{"compound": "BaLa4Al5", "space_group": "P4/mmm", "method": "DFT-r2SCAN", "cell volume (10 atoms) [Å³]": 291.8, "volume per atom [Å³]": 29.18}
{"compound": "silver gold indium telluride AgAuIn2Te4", "space_group": "Fmm2", "method": "PET-MAD-S 1.6+D3(BJ) (machine-learned potential)", "volume of the unit cell [Å³]": 1051, "number of atoms in the cell": 32}
{"compound": "Ir3PtNi2", "space_group": "P3m1", "method": "DFT-PBEsol", "unit-cell volume (Z = 1) [Å³]": 79.65}
{"compound": "zirconium aluminum carbide Zr4AlC3", "space_group": "P6_3/mmc", "method": "MACE-MPA-0 (machine-learned potential)", "unit-cell volume [Å³]": 244.3, "number of formula units Z": 2}
{"compound": "gallium aluminum arsenide GaAl3As4", "space_group": "P-43m", "method": "DFT-r2SCAN", "conventional cell volume [Å³]": 182.9, "number of atoms in the cell": 8}
{"compound": "Cu3PSe4 (copper selenophosphate)", "space_group": "P-43m", "method": "DFT-PBEsol", "volume of the conventional unit cell [Å³]": 161.0, "number of atoms in the cell": 8}
{"compound": "La2ScPd4Sb3", "space_group": "P-4m2", "method": "DFT-r2SCAN", "volume of the unit cell (10 atoms) [Å³]": 227.0, "volume per atom [Å³]": 22.70}
{"compound": "AlAs2B", "space_group": "Pmn2_1", "method": "DFT-PBE", "unit cell volume (8 atoms) [Å³]": 146.4}
{"compound": "Sc4TiMnNi6 intermetallic", "space_group": "P-3m1", "method": "DFT-r2SCAN", "unit cell volume [Å³]": 174.6, "number of formula units Z": 1}
{"compound": "chalcopyrite AgInSe2", "space_group": "I-42d", "method": "DFT-r2SCAN", "cell volume [Å³]": 449.6, "number of atoms in the cell": 16}
{"compound": "Zr3Co4Sn intermetallic", "space_group": "I4_1/amd", "method": "DFT-r2SCAN", "cell volume [Å³]": 514.2, "number of atoms in the cell": 32, "volume per atom [Å³]": 16.07}
{"compound": "tungsten ruthenium cobalt silicide WRuCoSi3", "space_group": "Pmm2", "method": "DFT-PBEsol", "unit cell volume (6 atoms) [Å³]": 87.10}
{"compound": "BaSr intermetallic", "space_group": "Fd-3m", "method": "DFT-r2SCAN", "cell volume V [Å³]": 964.2, "number of atoms in the cell": 16, "volume per atom [Å³]": 60.26}
{"compound": "Ba2Pb4HfO8", "space_group": "I4/mmm", "method": "DFT-HSE06", "volume of the unit cell (30 atoms) [Å³]": 564.9}
{"compound": "HgMnSSe", "space_group": "R3m", "method": "AM05", "remark": "doubtful: it relaxed to a cell whose proportions differ from the given one's by over 8%", "cell volume (hexagonal axes, Z = 3) [Å³]": 225.9}
{"compound": "Cd3TeSe2", "space_group": "Imm2", "method": "DFT-HSE06", "unit-cell volume [Å³]": 371.9, "number of atoms in the cell": 12, "volume per atom [Å³]": 30.99}
{"compound": "calcium silver gold arsenide Ca2AgAuAs2", "space_group": "P-6m2", "method": "PET-OMAD-S (machine-learned potential)", "unit-cell volume [Å³]": 130.2, "number of atoms in the cell": 6}
{"compound": "Al6CrGeO11(OH)3", "space_group": "P1", "method": "r2SCAN+U", "unit cell volume (Z = 1) [Å³]": 200.5}
{"compound": "MnAuZn2 intermetallic", "space_group": "P4/mmm", "method": "PET-OMat-S (machine-learned potential)", "unit cell volume [Å³]": 59.71, "number of atoms in the cell": 4}
{"compound": "lithium gallium silicide LiGaSi", "space_group": "P6_3/mmc", "method": "PET-MAD-S 1.6 (machine-learned potential)", "unit cell volume (Z = 2) [Å³]": 113.5, "volume per atom [Å³]": 18.92}
{"compound": "SSeTe2Zn4", "space_group": "P3m1", "method": "DFT (LDA)", "unit-cell volume (8 atoms) [Å³]": 193.6, "volume per atom [Å³]": 24.20}
{"compound": "In2SnBi", "space_group": "P4/mmm", "method": "r2SCAN+rVV10", "unit cell volume (Z = 1) [Å³]": 110.4}
{"compound": "GeSiTiV", "space_group": "Pmm2", "method": "BLYP", "unit cell volume [Å³]": 125.0, "number of formula units Z": 2}
{"compound": "Cr2Cu4Al5In3", "space_group": "C2", "method": "PET-OMat-S (machine-learned potential)", "unit cell volume (28 atoms) [Å³]": 472.7, "volume per atom [Å³]": 16.88}
{"compound": "zinc-blende ZnS", "space_group": "F-43m", "method": "PET-OMat-S+D3(BJ) (machine-learned potential)", "volume of the unit cell (Z = 4) [Å³]": 155.7}
{"compound": "TaNb3Sb4", "space_group": "Pmm2", "method": "DFT-PBE", "conventional cell volume (8 atoms) [Å³]": 171.6}
{"compound": "BeTiN2", "space_group": "Pnma", "method": "DFT-r2SCAN", "unit cell volume [Å³]": 142.9, "number of atoms in the cell": 16, "volume per atom [Å³]": 8.930}
{"compound": "Hf5Mn7 intermetallic", "space_group": "P-3m1", "method": "DFT-r2SCAN", "unit cell volume (Z = 1) [Å³]": 201.7}
{"compound": "O8PbSi3", "space_group": "Immm", "method": "DFT-r2SCAN", "volume of the unit cell (Z = 2) [Å³]": 222.7}
{"compound": "LaYAgMg intermetallic", "space_group": "P4mm", "method": "PET-MAD-S 1.6 (machine-learned potential)", "remark": "doubtful: it relaxed to a cell whose proportions differ from the given one's by over 8%", "conventional cell volume (4 atoms) [Å³]": 109.9}
{"compound": "Hf6ZrC7", "space_group": "R-3m", "method": "DFT-r2SCAN", "unit cell volume (hexagonal axes) [Å³]": 526.2, "number of formula units Z": 3}
{"compound": "sphalerite-type cadmium telluride", "method": "bond-order (force field)", "unit cell volume (8 atoms) [Å³]": 272.7}